Formula  Symmetry  Theory  Result
Sr3Ga2Sb4  C2/c  r2SCAN+rVV10  √⟨u_a²⟩ of Sb at 298 K 0.107 Å; √⟨u_b²⟩ of Sb at 298 K 0.098 Å; root-mean-square displacement of antimony along the c axis at 298 K 0.120 Å
KHg₂O₂I  P6₂22  r2SCAN+rVV10  root-mean-square displacement of potassium along the c axis at 298 K 0.157 Å; root mean square atomic displacement (K, ⊥ c, 298 K) 0.190 Å; root-mean-square displacement of mercury along the c axis at 298 K 0.189 Å; root mean square atomic displacement (Hg, ⊥ c, 298 K) 0.129 Å; root-mean-square displacement of oxygen along the c axis at 298 K 0.217 Å; root mean square atomic displacement (O, ⊥ c, 298 K) 0.131 Å
monoclinic arsenic triselenide  -  r2SCAN+rVV10  √⟨u_a²⟩ of As at 298 K 0.135 Å; √⟨u_b²⟩ of As at 298 K 0.141 Å; root-mean-square displacement of arsenic along the c axis at 298 K 0.108 Å; √⟨u_a²⟩ of Se at 298 K 0.149 Å; √⟨u_b²⟩ of Se at 298 K 0.138 Å; root-mean-square displacement of selenium along the c axis at 298 K 0.120 Å
Ca₂MgRuO₆  P2₁/c  r2SCAN meta-GGA  √⟨u_a²⟩ of Ru at 298 K 0.057 Å; √⟨u_b²⟩ of Ru at 298 K 0.057 Å; root-mean-square displacement of ruthenium along the c axis at 298 K 0.055 Å; √⟨u_a²⟩ of O at 298 K 0.082 Å; √⟨u_b²⟩ of O at 298 K 0.081 Å; root-mean-square displacement of oxygen along the c axis at 298 K 0.082 Å
Ag₂CdSnTe₄  I-42m  r2SCAN+rVV10  root-mean-square displacement of tellurium along the c axis at 298 K 0.140 Å; root mean square atomic displacement (Te, ⊥ c, 298 K) 0.151 Å
AgZn₂AlO₄  I-42m  r2SCAN meta-GGA  root-mean-square displacement of oxygen along the c axis at 298 K 0.097 Å; root mean square atomic displacement (O, ⊥ c, 298 K) 0.088 Å
Zn₂SnGeN₄  I-4  r2SCAN meta-GGA  root-mean-square displacement of zinc along the c axis at 298 K 0.075 Å; root mean square atomic displacement (Zn, ⊥ c, 298 K) 0.072 Å; root-mean-square displacement of tin along the c axis at 298 K 0.059 Å; root mean square atomic displacement (Sn, ⊥ c, 298 K) 0.061 Å; root-mean-square displacement of germanium along the c axis at 298 K 0.056 Å; root mean square atomic displacement (Ge, ⊥ c, 298 K) 0.058 Å
La₂MnZnAs₂O₂  P-4m2  r2SCAN meta-GGA  root-mean-square displacement of lanthanum along the c axis at 298 K 0.085 Å; root mean square atomic displacement (La, ⊥ c, 298 K) 0.074 Å; root-mean-square displacement of manganese along the c axis at 298 K 0.096 Å; root mean square atomic displacement (Mn, ⊥ c, 298 K) 0.091 Å; root-mean-square displacement of zinc along the c axis at 298 K 0.113 Å; root mean square atomic displacement (Zn, ⊥ c, 298 K) 0.094 Å
cesium praseodymium sulfate (CsPr(SO₄)₂)  Pnna  r2SCAN meta-GGA  √⟨u_a²⟩ of Cs at 298 K 0.137 Å; √⟨u_b²⟩ of Cs at 298 K 0.133 Å; root-mean-square displacement of cesium along the c axis at 298 K 0.141 Å; √⟨u_a²⟩ of Pr at 298 K 0.119 Å; √⟨u_b²⟩ of Pr at 298 K 0.106 Å; root-mean-square displacement of praseodymium along the c axis at 298 K 0.086 Å
Sc2TiO5  Pnma  r2SCAN meta-GGA  √⟨u_a²⟩ of O at 298 K 0.088 Å; √⟨u_b²⟩ of O at 298 K 0.089 Å; root-mean-square displacement of oxygen along the c axis at 298 K 0.100 Å
BaBiO(BO₃)  Pnma  r2SCAN meta-GGA  √⟨u_a²⟩ of Ba at 298 K 0.093 Å; √⟨u_b²⟩ of Ba at 298 K 0.098 Å; root-mean-square displacement of barium along the c axis at 298 K 0.086 Å; √⟨u_a²⟩ of Bi at 298 K 0.094 Å; √⟨u_b²⟩ of Bi at 298 K 0.082 Å; root-mean-square displacement of bismuth along the c axis at 298 K 0.097 Å
HfNiSi  Pnma  r2SCAN meta-GGA  √⟨u_a²⟩ of Hf at 298 K 0.055 Å; √⟨u_b²⟩ of Hf at 298 K 0.060 Å; root-mean-square displacement of hafnium along the c axis at 298 K 0.057 Å; √⟨u_a²⟩ of Ni at 298 K 0.069 Å; √⟨u_b²⟩ of Ni at 298 K 0.066 Å; root-mean-square displacement of nickel along the c axis at 298 K 0.065 Å
cesium cadmium nitrite (CsCd(NO₂)₃)  R3  r2SCAN meta-GGA  root-mean-square displacement of oxygen along the c axis at 298 K 0.165 Å; root mean square atomic displacement (O, ⊥ c, 298 K) 0.163 Å
BeZnSn₂As₄  I-42m  r2SCAN meta-GGA  root-mean-square displacement of arsenic along the c axis at 298 K 0.088 Å; root mean square atomic displacement (As, ⊥ c, 298 K) 0.089 Å
SrCaVF₆  P-31c  r2SCAN+U  root-mean-square displacement of fluorine along the c axis at 298 K 0.147 Å; root mean square atomic displacement (F, ⊥ c, 298 K) 0.130 Å
Hg₂GeSiAs₄  I-4  r2SCAN+rVV10  root-mean-square displacement of arsenic along the c axis at 298 K 0.121 Å; root mean square atomic displacement (As, ⊥ c, 298 K) 0.107 Å